Calculated properties

r²SCAN run on YbAuSn (space group No. 44) finished: R(450 nm) = 56 %, R(550 nm) = 55 %, R(633 nm) = 53 %, R(650 nm) = 55 %
r²SCAN run on Sc2Ni2Sn (space group Cmmm) finished: R(450 nm) = 52 %, R(550 nm) = 47 %, R(633 nm) = 52 %, R(650 nm) = 53 %
r²SCAN run on La2Ag3Al4Sn (space group No. 115) finished: R(450 nm) = 55 %, R(550 nm) = 54 %, R(633 nm) = 58 %, R(650 nm) = 59 %
r²SCAN run on Nb2Ru3Pd3 (space group No. 47) finished: R(450 nm) = 66 %, R(550 nm) = 64 %, R(633 nm) = 65 %, R(650 nm) = 66 %
r²SCAN run on TiTaNb2C4 (space group P2/m) finished: R(450 nm) = 33 %, R(550 nm) = 35 %, R(633 nm) = 42 %, R(650 nm) = 43 %
r²SCAN run on UOs3B2 (space group No. 191) finished: R(450 nm) = 50 %, R(550 nm) = 54 %, R(633 nm) = 55 %, R(650 nm) = 55 %
r²SCAN run on Ti3NiZn2 (space group P4/mmm) finished: R(450 nm) = 47 %, R(550 nm) = 49 %, R(633 nm) = 53 %, R(650 nm) = 53 %
r²SCAN run on Y2MgAu3Al4 (space group P-4m2) finished: R(450 nm) = 46 %, R(550 nm) = 45 %, R(633 nm) = 45 %, R(650 nm) = 46 %
r²SCAN run on Ca7Al13 (space group No. 164) finished: R(450 nm) = 59 %, R(550 nm) = 58 %, R(633 nm) = 55 %, R(650 nm) = 55 %
r²SCAN run on Au8AlSn2 (space group No. 12) finished: R(450 nm) = 70 %, R(550 nm) = 76 %, R(633 nm) = 75 %, R(650 nm) = 75 %
r2SCAN+rVV10 run on Ba8Pt3Cu (space group No. 166) finished: R(450 nm) = 20 %, R(550 nm) = 48 %, R(633 nm) = 49 %, R(650 nm) = 51 %
r²SCAN run on La2Pt4Zn3Al (space group No. 115) finished: R(450 nm) = 49 %, R(550 nm) = 48 %, R(633 nm) = 59 %, R(650 nm) = 60 %
r²SCAN run on BaAu10Al2 (space group No. 69) finished: R(450 nm) = 65 %, R(550 nm) = 70 %, R(633 nm) = 72 %, R(650 nm) = 71 %
r²SCAN run on NiPt2In4 (space group No. 166) finished: R(450 nm) = 55 %, R(550 nm) = 63 %, R(633 nm) = 65 %, R(650 nm) = 65 %
r²SCAN run on FrTl2In (space group No. 11) finished: R(450 nm) = 60 %, R(550 nm) = 59 %, R(633 nm) = 58 %, R(650 nm) = 57 %
r²SCAN run on BaAu10Sb (space group Pmmm) finished: R(450 nm) = 49 %, R(550 nm) = 56 %, R(633 nm) = 60 %, R(650 nm) = 61 %
r²SCAN run on V6Mo5As (space group No. 71) finished: R(450 nm) = 59 %, R(550 nm) = 58 %, R(633 nm) = 61 %, R(650 nm) = 61 %
r²SCAN run on CaRuPd2Ga4 (space group R-3m) finished: R(450 nm) = 43 %, R(550 nm) = 55 %, R(633 nm) = 53 %, R(650 nm) = 52 %
r2SCAN+rVV10 run on Tl2PbS2 (space group No. 164) finished: R(450 nm) = 46 %, R(550 nm) = 42 %, R(633 nm) = 42 %, R(650 nm) = 41 %
r²SCAN run on Nb5In2 (space group No. 12) finished: R(450 nm) = 51 %, R(550 nm) = 54 %, R(633 nm) = 57 %, R(650 nm) = 57 %
r²SCAN run on Zr3GaN (space group No. 63) finished: R(450 nm) = 45 %, R(550 nm) = 46 %, R(633 nm) = 50 %, R(650 nm) = 50 %
r²SCAN run on Ca2Pt2In3Sn (space group No. 8) finished: R(450 nm) = 53 %, R(550 nm) = 49 %, R(633 nm) = 52 %, R(650 nm) = 52 %
r2SCAN+rVV10 run on Bi4Te3 (space group No. 166) finished: R(450 nm) = 75 %, R(550 nm) = 70 %, R(633 nm) = 65 %, R(650 nm) = 65 %
r²SCAN run on ZrTaPd4 (space group No. 65) finished: R(450 nm) = 47 %, R(550 nm) = 44 %, R(633 nm) = 41 %, R(650 nm) = 40 %
r²SCAN run on La2AuGa4Al3 (space group No. 115) finished: R(450 nm) = 60 %, R(550 nm) = 63 %, R(633 nm) = 62 %, R(650 nm) = 62 %
r²SCAN run on Ca2AuZn5 (space group No. 63) finished: R(450 nm) = 71 %, R(550 nm) = 75 %, R(633 nm) = 75 %, R(650 nm) = 75 %
r²SCAN run on La2Mg4PdPt (space group No. 38) finished: R(450 nm) = 56 %, R(550 nm) = 62 %, R(633 nm) = 62 %, R(650 nm) = 62 %
r²SCAN run on Zr5Fe3 (space group No. 123) finished: R(450 nm) = 53 %, R(550 nm) = 54 %, R(633 nm) = 58 %, R(650 nm) = 59 %
r²SCAN run on Zr6ZnAs2 (space group No. 189) finished: R(450 nm) = 45 %, R(550 nm) = 52 %, R(633 nm) = 56 %, R(650 nm) = 56 %
r²SCAN run on CaIrGe2 (space group Cmcm) finished: R(450 nm) = 40 %, R(550 nm) = 47 %, R(633 nm) = 52 %, R(650 nm) = 54 %
r²SCAN run on PdAu8In2 (space group No. 12) finished: R(450 nm) = 56 %, R(550 nm) = 66 %, R(633 nm) = 71 %, R(650 nm) = 72 %
r²SCAN run on Ca2NiIr3 (space group No. 166) finished: R(450 nm) = 64 %, R(550 nm) = 67 %, R(633 nm) = 71 %, R(650 nm) = 71 %